{"compound": "(101)-oriented Mg2TeS surface", "space_group": "I-42d, #122", "system": "terminated by half a plane of Mg, with Te beneath, from the bulk band edges", "method": "r2SCAN+rVV10", "surface electron affinity [eV]": 3.04}
{"compound": "lithium rhenate(VII)", "space_group": "P-1, #2", "system": "(001) surface, terminated by 3 O, with Li beneath, from the bulk band edges", "method": "r2SCAN meta-GGA", "surface electron affinity [eV]": 3.98}
{"compound": "(101)-oriented Ga2TeSe2 surface", "space_group": "I41md, #109", "system": "terminated by half a plane of Ga, with 3 Se beneath, from the bulk band edges", "method": "r2SCAN+rVV10", "surface electron affinity [eV]": 3.39}
{"compound": "(011)-oriented Ag2PdO2 surface", "space_group": "Immm, #71", "system": "Ag-terminated, with O beneath, from the bulk band edges", "method": "r2SCAN meta-GGA", "surface electron affinity [eV]": 5.21}
{"compound": "(102)-oriented LaSiP3 surface", "space_group": "P21/c, #14", "system": "terminated by 0.5 P (out of SiP), with La, P, SiP0.5 (out of SiP) and P beneath, from the bulk band edges", "method": "r2SCAN meta-GGA", "surface electron affinity [eV]": 3.46}
{"compound": "LaCoC2", "space_group": "Amm2", "system": "(110) surface, 11.8 Å film", "method": "BEEF-vdW", "surface electron affinity [eV]": 3.17}
{"compound": "(110)-oriented Ba8AgBi5 surface", "space_group": "I-4, #82", "system": "terminated by half a plane of Ag, with Ba beneath, from the bulk band edges", "method": "r2SCAN+rVV10", "surface electron affinity [eV]": 2.51}
{"compound": "TiSSe", "system": "freestanding sheet, ΔL/L0 = +4% along the in-plane direction orthogonal to a shortest lattice vector, other dimensions clamped", "method": "HSE06 hybrid DFT", "electron affinity [eV]": 5.25}